First-principles data

r2SCAN predicts that Cd2HfO6Sn in R3 has a volume of the unit cell (hexagonal axes, 30 atoms) of 376.9 Å³.
PBEsol gives Cl2Sr in Pnnm a cell volume (Z = 2) of 195.6 Å³.
PBEsol predicts that Al2Si2Zr in P-3m1 has a cell volume (5 atoms) of 89.28 Å³.
LDA gives NbSe3TeW in P3m1 a unit-cell volume of 126.8 Å³, a number of formula units Z of 1 and a volume per atom of 21.13 Å³.
HSE06+D3 predicts that I2Zr in P63/mmc has a cell volume V of 171.7 Å³ and a number of atoms in the cell of 6.
r²SCAN+U predicts that Fe2MgO5 in Cmcm has a unit cell volume (32 atoms) of 352.3 Å³ and a volume per atom of 11.01 Å³.
WC predicts that FeNi2 in P-3m1 has a cell volume V (3 atoms) of 32.06 Å³.
r2SCAN predicts that CNb3 in Immm has a unit cell volume (Z = 4) of 241.6 Å³.